First-principles data

Formula, Symmetry, Method, Result
Cu6TiWTe8, F-43m, DFT-HSE06, total magnetic moment 0.00 μB per formula unit
lutetium silver scandium sulfide LuAg4Sc3S8, Pm, DFT-r2SCAN, total spin moment per formula unit 0.00 μB
Ti9Sn2B4S5, P3m1, DFT-PBE, total spin moment 0.00 μB/formula unit
full-Heusler MnCo2Al, -, BEEF-vdW, magnetic moment 4.02 μB per formula unit